DFT results

With r²SCAN, we obtain for Ag5InSr [I-4m2] an energy above hull of 9 meV/atom, a cohesive energy of 2.85 eV/atom, a states at Fermi level of 0.36 per eV per atom, an unenhanced Sommerfeld coefficient of 6.02 mJ/(mol K²) and a density of 8.39 g/cm³.
Calculations on Y6Au2Zn [Immm] with r²SCAN yield an energy above hull of 76 meV/atom, a cohesive energy of 4.16 eV/atom, a states at Fermi level of 0.86 per eV per atom, an unenhanced Sommerfeld coefficient of 18.27 mJ/(mol K²), a density of 6.79 g/cm³ and a formation energy with spin-orbit coupling of -0.514 eV/atom.
Calculations on GaMnRuW [F-43m] with r²SCAN yield an energy above hull of 166 meV/atom, a cohesive energy of 5.17 eV/atom, a states at Fermi level of 0.13 per eV per atom, an unenhanced Sommerfeld coefficient of 1.24 mJ/(mol K²), a density of 12.69 g/cm³ and a formation energy with spin-orbit coupling of -0.076 eV/atom.
Calculations on Au4LaPd8 [I4/mmm] with r²SCAN yield an energy above hull of 55 meV/atom, a cohesive energy of 4.17 eV/atom, a states at Fermi level of 0.54 per eV per atom, an unenhanced Sommerfeld coefficient of 16.4 mJ/(mol K²), a density of 12.93 g/cm³ and a formation energy with spin-orbit coupling of -0.303 eV/atom.